Computed values

Calculations on monoclinic AuZn8Ga2 (space group #12) with r2SCAN yield a DOS at E_F of 0.25 per eV per atom.

With r2SCAN, we obtain for orthorhombic Mg3Au2Zn2 (space group #65) an interband imaginary permittivity ε″ at 0.5 eV of 98, an interband imaginary permittivity ε″ at 0.75 eV of 64, an interband imaginary permittivity ε″ at 1 eV of 49, an interband imaginary permittivity ε″ at 1.25 eV of 30, an interband imaginary permittivity ε″ at 1.5 eV of 22 and an interband imaginary permittivity ε″ at 2 eV of 15.